Y3GeN2 in P63/mmc, hexagonal
functional: G₀W₀@r²SCAN
G0W0 electron lifetime at 2 eV: 6.3 fs
single-shot GW inelastic MFP of excited electrons at 2 eV: 2.7 nm
single-shot GW inelastic MFP of excited electrons at 5 eV: 0.8 nm
quasihole lifetime at 2 eV from one-shot GW: 9.7 fs
G0W0 hole inelastic mean free path at 2 eV: 2.5 nm

NaScSe in P4/nmm, tetragonal, start: r²SCAN
functional: G₀W₀@r²SCAN
G0W0 electron lifetime at 2 eV: 4.1 fs
single-shot GW inelastic MFP of excited electrons at 2 eV: 1.4 nm
quasihole lifetime at 2 eV from one-shot GW: 2.0 fs
G0W0 hole inelastic mean free path at 2 eV: 0.7 nm
single-shot GW inelastic MFP of excited electrons at 5 eV: 0.4 nm